Computed values

## BaTe2 (barium telluride) [I4/mcm, no. 140], missing tellurium atom (v(Te)), in the growth limit that most favours this defect
r2SCAN+rVV10 with HSE06 band edges results
E_form (EF at midgap): 0.91 eV

## Cu2BeSiTe4 [I-42m], Be vacancy, in the growth that favours it most
r2SCAN+rVV10 with HSE06 band edges results
E_form (EF at midgap): 0.17 eV